{"formula": "(C2N2SCl2)(Cl2)", "sg": "P21/m", "xc": "r2SCAN+D4", "density [g/cm^3]": 1.89, "energy above the lowest-energy combination of other phases [meV/atom]": 207}